Simulation summary

compound, symmetry, system, method, remark, formation energy of a close antisite pair [eV]
B2 HfCo, Pm-3m, "Co and Hf on each other's sites, charge: 0", r²SCAN, -, 3.63
AlB2-type ZrB2, P6/mmm, "B and Zr on each other's sites, charge: 0", r²SCAN, -, 14.34
Ag3CuIn4Te8, P-4, "Ag and Cu on each other's sites, charge: 0", r2SCAN+rVV10, -, -0.06
hexagonal YPdAl, P-62m, "Al and Pd on each other's sites, charge: 0", r²SCAN, -, 0.94
IrGe4, P3121, "Ge and Ir on each other's sites, charge: 0", r²SCAN, -, 2.44
CoP, Pnma, "Co and P on each other's sites, charge: 0", r²SCAN, -, 3.90
bismuth monotelluride (BiTe), "P-3m1, No. 164", "Bi–Te exchange defect, charge: 0", r2SCAN+rVV10, -, 0.11
ordered Ge0.25Si0.75O2, "P3_221, No. 154", "Ge–Si exchange defect, charge: 0", r²SCAN, -, 0.01
tungsten dioxide (WO2), "P4_2/mnm, No. 136", "O–W exchange defect, charge: 0", r2SCAN+U, -, 10.56
sarcopside-type tribasic magnesium phosphate, -, "O–P exchange defect, charge: 0", r²SCAN, "ends as another defect, in which an exchanged atom lies far from the site that it was given", 13.94
BaCu2P4, Fddd, "Ba and Cu on each other's sites, charge: 0", r²SCAN, -, 4.29
ordered InAs0.5P0.5, "P-4m2, No. 115", "As–In exchange defect, charge: 0", r2SCAN+rVV10, -, 3.22
Zn2Sn2As3P, "C2, No. 5", "Sn–Zn exchange defect, charge: 0", r2SCAN+rVV10, -, 0.68
mullite-type Bi2Al4O9, -, "Al–Bi exchange defect, charge: 0", r²SCAN, -, 3.06